DFT results

formula  space group  case  theory  result
Ba2V2O7  No. 2  substitutional bismuth impurity at the vanadium site  the study of a defect in HSE06 (with r²SCAN's lattice and size correction)  donor level below the CBM (HSE06) 3.03 eV; acceptor transition level of the defect above the valence band maximum (HSE06) 3.20 eV; deepest defect level from the nearest band edge (HSE06) 2.24 eV
CuHgBe2GaTe5  No. 20  hydrogen interstitial  the study of a defect in HSE06 (with r²SCAN+rVV10's lattice and size correction)  donor level below the CBM (HSE06) 1.09 eV; acceptor transition level of the defect above the valence band maximum (HSE06) 0.37 eV; deepest defect level from the nearest band edge (HSE06) 0.37 eV; HSE06 ΔE_form(H_i, q = +1) at the top of the valence band with the chemical potential taken from H2 gas 1.48 eV
Zn2P2O7  C2/c  N on O's site  the study of a defect in HSE06 (with r²SCAN's lattice and size correction)  donor level below the CBM (HSE06) 4.96 eV; acceptor transition level of the defect above the valence band maximum (HSE06) 1.75 eV; deepest defect level from the nearest band edge (HSE06) 1.75 eV
ZnAl2GeN4  No. 121  substitutional niobium impurity at the germanium site  the study of a defect in HSE06 (with r²SCAN's lattice and size correction)  donor level below the CBM (HSE06) 0.82 eV; deepest defect level from the nearest band edge (HSE06) 0.82 eV